Q: What does hybrid DFT (HSE06) give for HfTi3Ni4Ga2Bi2 [C2, monoclinic]?
A: The average bond length from Hf to its 10 closest atoms is 2.799 Å and the average bond length from Ti to its 10 closest atoms is 2.778 Å.